First-principles data

1. TiCo3Al2 (space group P-3m1): DFT-PBE conventional cell volume (Z = 1) 72.12 Å³, volume per atom 12.02 Å³